SrMgRh in Pnma was studied in r2SCAN, where its unit cell volume (12 atoms) equals 280.1 Å³ and its volume per atom equals 23.34 Å³.

LaAu in Pnma was studied in r2SCAN, where its unit cell volume (Z = 4) equals 221.3 Å³.

Sr2LaGe6 in P6/mmm was studied in r2SCAN, where its unit cell volume equals 225.8 Å³ and its number of formula units Z equals 1.

Within HSE06, Li2ZrF6 in P-31m is found to have a unit cell volume of 100.4 Å³ and a number of formula units Z of 1.